DFT results

Task: estimate the M06-SX result for orthorhombic Sr2Bi2O7 (Imma, No. 74) (-1.6% [001] uniaxial strain).
Answer: calculated smallest direct gap 2.415 eV

Q: What does r²SCAN give for monoclinic Y5Co (C2/m, No. 12) (remark: metallic, and in good metals electrons carry most of the heat)?
A: The bulk/shear modulus ratio is 1.56, the compressional wave velocity is 4.08 km s⁻¹, the transverse wave speed c_T is 2.40 km s⁻¹, the Debye-averaged speed of sound is 2.66 km s⁻¹, the Debye characteristic temperature is 258 K and the κ_L,min is 0.52 W/mK.

Task: estimate the r²SCAN result for orthorhombic La3RhPd2In2Sn (Amm2, No. 38).
Answer: average Bader charge of La 1.42 e, average Bader charge of Rh -1.17 e, average Bader charge of Pd -1.26 e, average Bader charge of In -0.13 e and average Bader charge of Sn -0.31 e

Q: What does r²SCAN give for hexagonal Sr2PtGa3 (P63/mmc, No. 194)?
A: The interband contribution to ε_2 at 3 eV is 13 and the interband contribution to ε_2 at 5 eV is 5.9.

Task: estimate the r2SCAN+rVV10 shifted to the HSE06 gap result for monoclinic Tl2NpCl4F2 (C2/m, No. 12).
Answer: refractive index at 46° from [001] at a wavelength of 589 nm 1.85, refractive index along the b axis at 589 nm 1.94 and principal refractive index at 589 nm (37° from a) 1.95

Q: What does r²SCAN give for cubic K2SiF6 (Fm-3m, No. 225)?
A: The Fröhlich coupling constant α for electrons is 5.00, the stabilisation energy of the electron polaron is 209 meV, the polaronic electron mass is 2.2 m₀, the Frohlich coupling strength for holes is 19.0 and the mean LO phonon frequency ω_LO is 39 meV.

Q: What does HSE give for cubic LiMoO2 (F-43m, No. 216)?
A: The calculated band gap is 2.9 eV.

Q: What does r2SCAN+rVV10 give for trigonal K3Ag2PbCl9 (P-3m1, No. 164)?
A: The (ρλ)_max (worst transport axis) is 64.7 ×10⁻¹⁶ Ω m².

Q: What does r2SCAN+U give for Mg14AlCrO16 (Pmmm)?
A: The abs(C_Q) for Cr is 28.4 MHz and the highest ν_NQR(Cr) is 14.7 MHz.

Q: What does r2SCAN+rVV10 give for hexagonal NbAl2C3 (P63/mmc, No. 194)?
A: The ΔH_f is -0.3 eV atom⁻¹.

Q: What does rSCAN give for triclinic Rb2Al2Se3S (P1, No. 1)?
A: The calculated band gap is 3.3 eV.

Q: What does r²SCAN give for orthorhombic WRhPt2 (Pmmn, No. 59)?
A: The (ρλ)_max (worst transport axis) is 32.8 ×10⁻¹⁶ Ω m².

Task: estimate the r2SCAN+rVV10 result for Fm-3m MnS(100) with a Fm-3m Pt(111) overlayer.
Answer: shortest interatomic distance across the interface 2.37 Å and interfacial dipole energy 1.68 eV

Q: What does r2SCAN + spin-orbit coupling give for hole carriers in monoclinic Ba3B6O11F2 (P21, No. 4) (remark: The holes are so heavy that they may hop rather than move in bands, which the calculation assumes)?
A: The (S²σ/τ)_max at T = 300 K is 2.6 ×10¹⁰ W/(m K² s), the (S²σ/τ)_max at T = 600 K is 1.9 ×10¹⁰ W/(m K² s) and the (S²σ/τ)_max at T = 900 K is 1.5 ×10¹⁰ W/(m K² s).

Task: estimate the r²SCAN result for hexagonal Y3Pd13B2 (P6/mmm, No. 191).
Answer: unscreened intraband plasma energy 3.89 eV, lowest of the three principal unscreened plasma energies 3.68 eV, plasmonic figure of merit −ε′/ε″ at 633 nm 0.33, solar absorptance of an opaque sample 38 %, luminous transmittance T_lum for a 10 nm thin film 27 % and spectral width of the hyperbolic regime 0.00 eV

Q: What does r2SCAN+rVV10 with HSE06 band edges give for P-3m1 BaMg2As2(10-11) on Cmce Ba2PdF6(111), fit 2?
A: The barrier height for holes going from BaMg2As2 to Ba2PdF6 is 2.51 eV and the barrier height for electrons going from Ba2PdF6 to BaMg2As2 is 0.0608 eV.

Q: What does r²SCAN give for orthorhombic YAlS3 (Pnma, No. 62)?
A: The ΔH_f is -1.8 eV atom⁻¹.

Q: What does PET-MAD-S 1.6 (machine-learned potential) give for K2Na2PoTe (P4/nmm) (2 + 2 superlattice)?
A: The polycrystalline shear modulus in the Voigt-Reuss-Hill approximation is 9.87 GPa, the Hill-averaged Young's modulus is 24.85 GPa, the C11 is 34.05 GPa, the C12 is 5.14 GPa, the C13 is 12.26 GPa and the C33 is 26.98 GPa.

Q: What does GW (G₀W₀@r2SCAN) give for cubic La3YO6 (Ia-3, No. 206)?
A: The calculated band gap is 5.0 eV.

Q: What does r²SCAN give for monoclinic Ca4SiN4 (P21/c, No. 14)?
A: The electric field gradient V_zz at Si is 1.47 ×10²¹ V/m² and the Si-site field-gradient asymmetry parameter is 0.73.

Q: What does SCAN give for rock-salt YS (Fm-3m)?
A: The ΔH_f is -2.3 eV atom⁻¹.

Task: estimate the HSE result for rhombohedral NaTlBr2 (R-3m, No. 166).
Answer: calculated band gap 3.5 eV

Q: What does r2SCAN + spin-orbit coupling give for n-type conduction in trigonal YScWO6 (P-31c, No. 163)?
A: The (S²σ/τ)_max at T = 300 K is 11 ×10¹⁰ W/(m K² s), the (S²σ/τ)_max at T = 600 K is 12 ×10¹⁰ W/(m K² s) and the (S²σ/τ)_max at T = 900 K is 12 ×10¹⁰ W/(m K² s).

Task: estimate the r2SCAN+rVV10 result for LiGdHg2Cd12S16 (I-42m) (remark: the magnetic order is undecided).
Answer: maximum local magnetic moment 6.97 μ_B, saturation magnetization 0.10 T and E(lowest non-FM order) − E(FM) -1 meV per magnetic atom

Task: estimate the SevenNet-0 (machine-learned potential) result for cubic MnRu2Sn (Fm-3m, No. 225) (remark: not the ground state).
Answer: mean atomic volume 15 Å3/atom

Q: What does r2SCAN+D4 give for tetragonal ordered Mg0.5Zn0.5Te (P-4m2, No. 115) (-2.25% biaxial strain parallel to (001))?
A: The lowest zone-centre optic mode frequency (negative when imaginary) is 41.62 1/cm, the ε_∞ (isotropic average) is 6.251, the directionally averaged long-wavelength refractive index is 2.500 and the signed birefringence (n_ε − n_ω) is -0.014.

Q: What does r²SCAN give for a (113)-oriented surface of tetragonal Zr2CoGa8 (P4/mmm, No. 123) (NM calculation)?
A: The surface formation energy is 0.9 J m⁻².

Q: What does r2SCAN+rVV10 give for Fm-3m LiI(100) with a Pm-3m NbIr3(100) overlayer?
A: The shortest interatomic distance across the interface is 2.70 Å and the interfacial dipole energy is 1.50 eV.

Q: What does r2SCAN+rVV10 with HSE06 band edges give for P4/nmm CaHI(001) on P-4m2 HgCdTe2(001) [zincblende (100)]?
A: The barrier height for holes going from CaHI to HgCdTe2 is -1.66 eV and the barrier height for electrons going from HgCdTe2 to CaHI is 1.82 eV.

Task: estimate the r²SCAN result for monoclinic Ba2Mn2P2N (C2/m, No. 12) (remark: metallic, and in good metals electrons carry most of the heat).
Answer: bulk/shear modulus ratio 1.53, compressional wave velocity 4.49 km s⁻¹, transverse wave speed c_T 2.66 km s⁻¹, Debye-averaged speed of sound 2.94 km s⁻¹, Debye characteristic temperature 316 K and κ_L,min 0.71 W/mK

Task: estimate the HSE result for low-temperature monoclinic BiPO4.
Answer: electronic dielectric constant 4.02, refractive index (RI) 2.00, refractive index anisotropy (Δn) 0.058, reflectivity below the band gap 0.112 and electronic polarizability volume 8.89 Å³ per formula unit

Q: What does r²SCAN give for AgHg2BS4 (Pmn21) (remark: signs depend on the cell's orientation)?
A: The ionic contribution to the electro-optic coefficient r23 is -8.57 pm/V, the ionic contribution to the electro-optic coefficient r51 is -8.57 pm/V, the ionic contribution to the electro-optic coefficient r33 is 3.75 pm/V, the ionic contribution to the electro-optic coefficient r42 is -1.59 pm/V and the ionic contribution to the electro-optic coefficient r13 is -0.06 pm/V.